Simulation summary

Task: estimate the r²SCAN result for Pt8Cr2Nb in Immm, No. 71.
Answer: 4d-projected electron count per Nb site in the occupied bands 4.1, Nb 4d-band center vs. EF (occupied states) -3.56 eV, 3d-projected electron count per Cr site in the occupied bands 4.8, Cr 3d-band center vs. EF (occupied states) -1.89 eV, 5d-projected electron count per Pt site in the occupied bands 8.9 and Pt 5d-band center vs. EF (occupied states) -3.51 eV

Task: estimate the r2SCAN+rVV10 result for TiLaRbS4 in P21/m, No. 11.
Answer: 3p-projected electron count per S site in the occupied bands 4.7 and DOS-weighted average of E − E_VBM over occupied S 3p states -1.57 eV

Task: estimate the r²SCAN result for Ag4Au3Sn in Immm.
Answer: 4d-projected electron count per Ag site in the occupied bands 9.9, Ag 4d-band center vs. EF (occupied states) -4.78 eV, 5d-projected electron count per Au site in the occupied bands 9.8, Au 5d-band center vs. EF (occupied states) -4.43 eV, 5s-projected electron count per Sn site in the occupied bands 1.7 and Sn 5s-band center vs. EF (occupied states) -7.37 eV

Task: estimate the r²SCAN result for GaSr2Si2 in C2/m, No. 12.
Answer: 4s-projected electron count per Ga site in the occupied bands 1.2, Ga 4s-band center vs. EF (occupied states) -7.12 eV, 4p-projected electron count per Ga site in the occupied bands 2.7, Ga 4p-band center vs. EF (occupied states) -2.81 eV, 3p-projected electron count per Si site in the occupied bands 3.4 and Si 3p-band center vs. EF (occupied states) -2.65 eV

Q: What does r²SCAN give for Ni2MnSi in Fm-3m?
A: The 3d-projected electron count per Ni site in the occupied bands is 8.9, the Ni 3d-band center vs. EF (occupied states) is -2.54 eV, the 3d-projected electron count per Mn site in the occupied bands is 5.7, the Mn 3d-band center vs. EF (occupied states) is -3.14 eV, the 3p-projected electron count per Si site in the occupied bands is 3.3 and the Si 3p-band center vs. EF (occupied states) is -4.90 eV.

Task: estimate the r²SCAN result for Sr2Cu3Ga4Ge in P-4m2.
Answer: 3d-projected electron count per Cu site in the occupied bands 9.7, Cu 3d-band center vs. EF (occupied states) -3.21 eV, 4s-projected electron count per Ga site in the occupied bands 1.4, Ga 4s-band center vs. EF (occupied states) -6.17 eV, 4p-projected electron count per Ga site in the occupied bands 2.5 and Ga 4p-band center vs. EF (occupied states) -2.67 eV

Task: estimate the r²SCAN result for Cu9PdNi2 in P4/mmm, No. 123.
Answer: 3d-projected electron count per Ni site in the occupied bands 9.0, Ni 3d-band center vs. EF (occupied states) -1.23 eV, 4d-projected electron count per Pd site in the occupied bands 9.5, Pd 4d-band center vs. EF (occupied states) -3.04 eV, 3d-projected electron count per Cu site in the occupied bands 9.8 and Cu 3d-band center vs. EF (occupied states) -2.75 eV

Task: estimate the r2SCAN+U result for TaZrMnO6 in P42nm, No. 102.
Answer: 3d-projected electron count per Mn site in the occupied bands 4.9, DOS-weighted average of E − E_VBM over occupied Mn 3d states -3.78 eV, 4d-projected electron count per Zr site in the occupied bands 1.7, DOS-weighted average of E − E_VBM over occupied Zr 4d states -4.26 eV, 5d-projected electron count per Ta site in the occupied bands 2.3 and DOS-weighted average of E − E_VBM over occupied Ta 5d states -4.69 eV

Q: What does r²SCAN give for Ca3Pd2In3Ge in P-62m?
A: The 4s-projected electron count per Ge site in the occupied bands is 1.5, the Ge 4s-band center vs. EF (occupied states) is -8.36 eV, the 4p-projected electron count per Ge site in the occupied bands is 3.1 and the Ge 4p-band center vs. EF (occupied states) is -3.06 eV.

Q: What does r²SCAN give for Ga3RhSc3Si2 in P-62m, No. 189?
A: The 4p-projected electron count per Ga site in the occupied bands is 2.3, the Ga 4p-band center vs. EF (occupied states) is -4.05 eV, the 3p-projected electron count per Si site in the occupied bands is 3.1 and the Si 3p-band center vs. EF (occupied states) is -3.57 eV.

Q: What does r2SCAN+U give for TiPuO3Cl in C2/m, No. 12?
A: The 6d-projected electron count per Pu site in the occupied bands is 1.2, the DOS-weighted average of E − E_VBM over occupied Pu 6d states is -4.87 eV, the 5f-projected electron count per Pu site in the occupied bands is 5.2, the DOS-weighted average of E − E_VBM over occupied Pu 5f states is -0.82 eV, the 3d-projected electron count per Ti site in the occupied bands is 1.9 and the DOS-weighted average of E − E_VBM over occupied Ti 3d states is -5.13 eV.

Q: What does r²SCAN give for Ru2MgBaO8 in P-3, No. 147?
A: The 5p-projected electron count per Ba site in the occupied bands is 5.9, the DOS-weighted average of E − E_VBM over occupied Ba 5p states is -11.96 eV, the 4d-projected electron count per Ru site in the occupied bands is 5.4, the DOS-weighted average of E − E_VBM over occupied Ru 4d states is -5.64 eV, the 2p-projected electron count per O site in the occupied bands is 4.9 and the DOS-weighted average of E − E_VBM over occupied O 2p states is -3.82 eV.

Task: estimate the r²SCAN result for BiBaBO4 in P21/m, No. 11.
Answer: 5p-projected electron count per Ba site in the occupied bands 5.9, DOS-weighted average of E − E_VBM over occupied Ba 5p states -11.05 eV, 6s-projected electron count per Bi site in the occupied bands 1.7, DOS-weighted average of E − E_VBM over occupied Bi 6s states -8.46 eV, 6p-projected electron count per Bi site in the occupied bands 1.5 and DOS-weighted average of E − E_VBM over occupied Bi 6p states -3.44 eV

Q: What does r²SCAN give for AgPd8Ge2 in Immm, No. 71?
A: The 4d-projected electron count per Pd site in the occupied bands is 9.4, the Pd 4d-band center vs. EF (occupied states) is -2.70 eV, the 4d-projected electron count per Ag site in the occupied bands is 9.8, the Ag 4d-band center vs. EF (occupied states) is -4.34 eV, the 4s-projected electron count per Ge site in the occupied bands is 1.4 and the Ge 4s-band center vs. EF (occupied states) is -9.35 eV.

Task: estimate the r2SCAN+rVV10 result for HgTl4F4 in I4/m, No. 87.
Answer: 2p-projected electron count per F site in the occupied bands 5.6 and DOS-weighted average of E − E_VBM over occupied F 2p states -3.27 eV

Task: estimate the r²SCAN result for ThBaK2O4 in P2/m, No. 10.
Answer: 5f-projected electron count per Th site in the occupied bands 0.7, DOS-weighted average of E − E_VBM over occupied Th 5f states -0.99 eV, 2p-projected electron count per O site in the occupied bands 5.0 and DOS-weighted average of E − E_VBM over occupied O 2p states -1.26 eV